When YCr2Si2 (yttrium chromium silicide) (No. 139) is calculated with GGA-PBE, the cell volume V is 163.4 Å³ and the number of atoms in the cell is 10.
When Si2GeN4 (No. 11) is calculated with GFN1-xTB (tight binding), the unit-cell volume (Z = 2) is 165.7 Å³.
When Rb5CuSb2 (rubidium copper antimonide) (No. 166) is calculated with r²SCAN, the cell volume V (hexagonal axes, Z = 3) is 961.9 Å³.
When K2LiAl3F12 (R-3m) is calculated with r²SCAN, the cell volume (hexagonal axes) is 702.5 Å³, the number of formula units Z is 3 and the volume per atom is 13.01 Å³.
We ran r²SCAN on In2(CO3)3 (No. 155) and found that its cell volume V (hexagonal axes, 42 atoms) is 488.0 Å³.
We ran GGA-PBE on GeSn3O8 (Pmmm) and found that its unit cell volume is 142.0 Å³ and its number of formula units Z is 1.
We ran revPBE on rock-salt RbF (Fm-3m) and found that its unit cell volume is 204.3 Å³ and its number of atoms in the cell is 8.
We ran PET-OMAD-S (machine-learned potential) on In4Al3As4P3 (No. 160) and found that its unit-cell volume (hexagonal axes) is 1037 Å³ and its number of formula units Z is 3.
We ran r²SCAN on Rb3Ag2MgF9 (rubidium silver magnesium fluoride) (No. 164) and found that its unit-cell volume is 231.2 Å³ and its number of atoms in the cell is 15.
When RbSn3As3 (rubidium tin arsenide) (No. 62) is calculated with r²SCAN, the unit-cell volume (28 atoms) is 880.3 Å³.
We ran r²SCAN on PdCuAsSe (No. 129) and found that its conventional cell volume (8 atoms) is 176.2 Å³ and its volume per atom is 22.03 Å³.
When RbCdYBr6 (rubidium cadmium yttrium bromide) (No. 149) is calculated with PET-MAD-S 1.6 (machine-learned potential), the volume of the unit cell is 343.6 Å³ and the number of formula units Z is 1.
We ran GGA-PBEsol on the Cr-Au-Pd compound CrAu2Pd (No. 123) and found that its unit cell volume (Z = 1) is 62.50 Å³.
When ZnSiO3 (No. 155) is calculated with GGA-PBE, the cell volume (hexagonal axes, 30 atoms) is 275.9 Å³.
We ran rSCAN on Heusler NiRh2Sn and found that its unit-cell volume is 233.0 Å³, its number of atoms in the cell is 16 and its volume per atom is 14.56 Å³.
We ran GGA-PBEsol on ZrTiN2 (zirconium titanium nitride) (No. 166) and found that its volume of the conventional unit cell (hexagonal axes) is 126.9 Å³, its number of formula units Z is 3 and its volume per atom is 10.57 Å³.
We ran revPBE on zinc-blende MnS and found that its unit-cell volume is 171.2 Å³ and its number of atoms in the cell is 8.
We ran r²SCAN on Ru2Cu4Si (ruthenium copper silicide) (No. 139) and found that its volume of the unit cell (154 atoms) is 1856 Å³.
We ran GGA-PBEsol on Au6CdAg (Cmmm) and found that its conventional cell volume is 275.1 Å³ and its number of atoms in the cell is 16.
We ran PET-OMat-S (machine-learned potential) on epsilon-Ag3Sn (No. 59) and found that its unit cell volume (8 atoms) is 155.7 Å³.
When K3YF6 (potassium yttrium fluoride) (No. 14) is calculated with B3LYP, the volume of the conventional unit cell (Z = 2) is 386.4 Å³.
When the V-Co-Pt compound V3Co2Pt (No. 123) is calculated with r²SCAN, the volume of the conventional unit cell (6 atoms) is 73.93 Å³.
When the Au-In-Sn compound Au6InSn (No. 65) is calculated with PET-MAD-S 1.6 (machine-learned potential), the volume of the unit cell is 308.9 Å³, the number of atoms in the cell is 16 and the volume per atom is 19.30 Å³.
When the Ca-Mg-La-Ag compound CaMgLaAg (No. 216) is calculated with r²SCAN, the cell volume is 456.6 Å³ and the number of atoms in the cell is 16.